Simulation summary

CuNi5S8 in F-43m; r2SCAN; unit cell volume (56 atoms) 854.0 Å³
Hf3ZrIn2C2 in P3m1, #156; PBEsol; unit cell volume 139.2 Å³; number of formula units Z 1
orthorhombic InS in Pnnm; PET-MAD-S 1.6+D3(BJ) (machine-learned potential); unit cell volume 190.9 Å³; number of atoms in the cell 8; volume per atom 23.86 Å³
BeScON in P3m1, #156; r2SCAN; unit cell volume 38.44 Å³; number of atoms in the cell 4
stishovite (SiO2) in P42/mnm; PBE; unit cell volume (6 atoms) 48.32 Å³
Cd7HgO8 in Cmmm, #65; SevenNet-l3i5+D3(BJ) (machine-learned potential); unit cell volume (32 atoms) 433.0 Å³
Ta5W4Mo in P4/mmm, #123; r2SCAN; unit cell volume 167.5 Å³; number of formula units Z 1
Ba3Ca4O7 in Immm, #71; rigid-ion Morse (force field); unit cell volume (28 atoms) 465.1 Å³; volume per atom 16.61 Å³